Computed values

r2SCAN+rVV10 gives BiRbS$_{2}$ (R$\bar{3}$m) a cell volume (hexagonal axes, 12 atoms) of 340.1 Å³ and a volume per atom of 28.34 Å³.
DFT (r2SCAN) predicts that Mg2TiS4 (Cmmm) has a unit cell volume (Z = 2) of 271.2 Å³.
DFT (r2SCAN) gives L12 FeNi3 (Pm-3m) a unit-cell volume (4 atoms) of 43.32 Å³ and a volume per atom of 10.83 Å³.
DFT (r2SCAN) predicts that β-lead(IV) oxide (P4$_{2}$/mnm) has a cell volume (Z = 2) of 84.62 Å³ and a volume per atom of 14.10 Å³.